Computed values

crystal & symmetry & system & method & remark & result \\
\hline
CrB-type BNb & No. 63 & +2.25% (001) biaxial strain & PET-MAD-S 1.6 (machine-learned potential) & - & E_strained − E_unstrained 19.50 meV atom⁻¹; half-trace of the in-plane stress tensor (compression negative) 11.77 GPa \\
inverse spinel Mg2O4Sn & No. 74 & Li(Mg), on the 4e position, fractional coordinates 0, 0.25, 0.64 & r2SCAN with HSE06 band edges & further charges may be stable & PL band width W(300 K) for electron capture by the 0 state 0.71 eV \\